Calculated properties

At the LDA level, trigonal W2SSe3 (space group P3m1) shows a unit cell volume of 114.5 Å³, a number of formula units Z of 1 and a volume per atom of 19.08 Å³. According to WC, orthorhombic GeSi3 (space group Pmma) has a unit cell volume of 168.4 Å³ and a number of formula units Z of 2. According to r2SCAN+rVV10, monoclinic Y2Ir2Sn (space group C2/c) has a unit cell volume of 426.2 Å³ and a number of formula units Z of 4. At the PET-OMAD-S (machine-learned potential) level, rhombohedral BeCd2ZnS4 (space group R3m) shows a unit cell volume (hexagonal axes) of 493.3 Å³ and a number of formula units Z of 3. At the SevenNet-l3i5 (machine-learned potential) level, Hf2ZrTiO8 (space group P-42m) shows a unit cell volume (12 atoms) of 132.2 Å³. According to PBEsol, rhombohedral VCo2Ni (space group R-3m) has a unit cell volume (hexagonal axes) of 379.8 Å³, a number of atoms in the cell of 36 and a volume per atom of 10.55 Å³. According to PBEsol, MgS2 (space group Pa-3) has a unit cell volume of 222.9 Å³ and a number of formula units Z of 4. According to PET-MAD-S 1.6 (machine-learned potential), matlockite-type BaFI (space group P4/nmm) has a unit cell volume of 175.4 Å³ and a number of atoms in the cell of 6. At the rev-vdW-DF2 level, A15 Cr3Ga (space group Pm-3n) shows a unit cell volume (8 atoms) of 95.12 Å³. According to MACE-MPA-0 (machine-learned potential), monoclinic Li2HfWO6 (space group C2) has a unit cell volume (Z = 2) of 257.2 Å³. At the r2SCAN level, triclinic CuP4O11 (copper ultraphosphate) (space group P-1) shows a unit cell volume (Z = 4) of 788.5 Å³ and a volume per atom of 12.32 Å³. According to r2SCAN, Ba3Ca4H12Br2 (space group P-6) has a unit cell volume (21 atoms) of 345.7 Å³. According to r2SCAN, YAgGe (space group P63mc) has a unit cell volume of 126.4 Å³ and a number of atoms in the cell of 6. According to r2SCAN+D3(BJ)-ATM, Cu2Sc2SeSTe2 (space group C2) has a unit cell volume of 346.7 Å³ and a number of atoms in the cell of 16. According to PBEsol, cubic Ti4PdPt3Si4 (space group P-43m) has a unit cell volume of 198.5 Å³ and a number of formula units Z of 1. At the AM05 level, orthorhombic GeSnO4 (space group Cmmm) shows a unit cell volume of 133.5 Å³, a number of formula units Z of 2 and a volume per atom of 11.12 Å³. At the r2SCAN+U+rVV10 level, hexagonal CrCl3 (chromium(III) chloride) (space group P6_3/mcm) shows a unit cell volume (8 atoms) of 187.3 Å³ and a volume per atom of 23.41 Å³. At the r2SCAN+D3(BJ)-ATM level, tetragonal Pd2AgZn (space group P4/mmm) shows a unit cell volume of 59.37 Å³ and a number of formula units Z of 1. According to PBEsol, tetragonal KLaTi2O6 (space group P4/mmm) has a unit cell volume (10 atoms) of 118.4 Å³. At the r2SCAN level, rhombohedral Mn4Co8Ga3Si (space group R-3m) shows a unit cell volume (hexagonal axes, Z = 3) of 541.0 Å³. At the HSE06+D3 level, monoclinic Au2Ga2Se3S (space group Pm) shows a unit cell volume of 201.0 Å³ and a number of formula units Z of 1. According to PBEsol, trigonal TaSiGe (space group P3_112) has a unit cell volume (Z = 3) of 135.4 Å³ and a volume per atom of 15.04 Å³. According to PET-MAD-S 1.6 (machine-learned potential), orthorhombic Cr3B4 (space group Immm) has a unit cell volume of 108.9 Å³, a number of formula units Z of 2 and a volume per atom of 7.781 Å³. At the PBEsol level, hexagonal Nb4AlGeC2 (space group P-6m2) shows a unit cell volume (Z = 1) of 113.5 Å³ and a volume per atom of 14.19 Å³. At the PBEsol level, orthorhombic Ag2SbAsSe4 (space group Imma) shows a unit cell volume of 695.1 Å³ and a number of formula units Z of 4. At the r2SCAN level, orthorhombic Ba3BiSnO4 (space group Cmcm) shows a unit cell volume (Z = 16) of 3113 Å³ and a volume per atom of 21.62 Å³. According to rev-vdW-DF2, rhombohedral GeScSbS4 (space group R3m) has a unit cell volume (hexagonal axes, Z = 3) of 466.5 Å³. According to r2SCAN+rVV10, K2PdAs2 (space group Cmcm) has a unit cell volume (Z = 4) of 548.2 Å³. At the HSE06 level, monoclinic Bi2ZrO4F2 (space group P2_1/c) shows a unit cell volume of 514.4 Å³ and a number of atoms in the cell of 36. At the r2SCAN level, hexagonal LaHf4Zn8 (space group P6/mmm) shows a unit cell volume of 466.2 Å³ and a number of atoms in the cell of 26. At the rSCAN level, zinc-blende SiGe shows a unit cell volume of 171.2 Å³, a number of formula units Z of 4 and a volume per atom of 21.40 Å³. According to r2SCAN, orthorhombic La2Pt4Ga3 (space group Cmce) has a unit cell volume of 688.0 Å³ and a number of atoms in the cell of 36.